DFT results

When YRh5 (P6/mmm, #191) is calculated with r²SCAN, the magnetic moment is 0.00 μB/formula unit. When AlCl3 (C2/m, #12) is calculated with rev-vdW-DF2, the magnetic moment is 0.00 μB/formula unit. We ran HSEsol on In3AsSe3 (Cm, #8) and found that its magnetic moment is 0.00 μB/formula unit. We ran r²SCAN on ScNbCN (R3m) and found that its magnetic moment is 0.00 μB/formula unit. We ran r2SCAN+U on RbBaNiO3 (Cmce, #64) and found that its magnetic moment is 0.00 μB/formula unit. We ran r2SCAN+rVV10 on Zr4CoP (P4/mcc, #124) (remark: the magnetic order is undecided) and found that its magnetic moment is 0.1 μB/formula unit. When Mo2Ni5Pt5 (C2/m, #12) is calculated with r²SCAN, the magnetic moment is 0.00 μB/formula unit. We ran r²SCAN on V3In2Sn5 (Cmce, #64) and found that its magnetic moment is 0.00 μB/formula unit. We ran r²SCAN on La2Co2GeSi (P4mm, #99) (remark: other calculations of this phase find no net moment) and found that its magnetic moment is 1.04 μB/formula unit. When Ir2FeAl (Fm-3m, #225) is calculated with r²SCAN, the magnetic moment is 4.57 μB/formula unit. When Sc3FeO6 (R-3, #148) is calculated with PBEsol+SOC (remark: not the ground state), the magnetic moment is 3.73 μB/formula unit. When 1T-TiTe2 is calculated with r2SCAN+rVV10, the magnetic moment is 0.00 μB/formula unit. We ran LAK on Fe3Co2Mn (P-3m1, #164) and found that its magnetic moment is 14.77 μB/formula unit. We ran r2SCAN+U on Ba24Mn7GeO40 (I-4m2, #119) and found that its magnetic moment is 3.00 μB/formula unit. When Ba8CaTe3O18 (C2/c) is calculated with r²SCAN, the magnetic moment is 0.00 μB/formula unit. When AgHg2InTe4 (I-42m) is calculated with r2SCAN+rVV10, the magnetic moment is 0.00 μB/formula unit.